Simulation summary

According to DFT-LDA, IrCo5 (P-62m, no. 189) has a conventional cell volume of 63.74 Å³ and a number of atoms in the cell of 6.

According to r2SCAN+rVV10, As4Se3S3 (Pmc2_1, no. 26) has a conventional cell volume of 462.2 Å³ and a number of formula units Z of 2.

According to DFT (PBEsol), La4RuCu2Au (Pmm2, no. 25) has a conventional cell volume (Z = 1) of 194.9 Å³.

At the r2SCAN meta-GGA level, InW3 (Fm-3m) shows a conventional cell volume (16 atoms) of 267.2 Å³.

According to r2SCAN meta-GGA, CuMoO4 (Cmcm, no. 63) has a conventional cell volume (24 atoms) of 306.4 Å³.

According to DFT (PBEsol), delafossite AgInO2 (R-3m, no. 166) has a conventional cell volume (hexagonal axes) of 175.9 Å³ and a number of formula units Z of 3.

According to DFT (PBE), hexagonal FeTe (P63/mmc) has a conventional cell volume (Z = 2) of 74.77 Å³.

At the r2SCAN meta-GGA level, Co3PtCu4 (P2/m, no. 10) shows a conventional cell volume (Z = 1) of 95.78 Å³ and a volume per atom of 11.97 Å³.

According to PBE0, LiNbO3-type LiTaO3 has a conventional cell volume (hexagonal axes, 30 atoms) of 315.0 Å³ and a volume per atom of 10.50 Å³.

According to SevenNet-l3i5 (machine-learned potential), NaLiTaNbO6 (R3, no. 146) has a conventional cell volume (hexagonal axes) of 355.7 Å³, a number of formula units Z of 3 and a volume per atom of 11.86 Å³.

According to r2SCAN meta-GGA, SrZn2 (Imma, no. 74) has a conventional cell volume (12 atoms) of 280.0 Å³.

According to PBE+U, Eu4RuRh6Si6 (Im-3m, no. 229) has a conventional cell volume (34 atoms) of 606.6 Å³.

According to HSE06 hybrid DFT, Y3GaS2 (Immm, no. 71) has a conventional cell volume of 271.0 Å³, a number of formula units Z of 2 and a volume per atom of 22.58 Å³.

According to DFT (PBEsol), BiSc3Te2 (Cmcm, no. 63) has a conventional cell volume of 609.4 Å³ and a number of atoms in the cell of 24.

According to HSE06 hybrid DFT, K2Li4BiSb (Pmm2, no. 25) has a conventional cell volume (Z = 1) of 226.3 Å³.

At the mBEEF level, PoGa2Se4 (I4/m, no. 87) shows a conventional cell volume of 403.8 Å³ and a number of atoms in the cell of 14.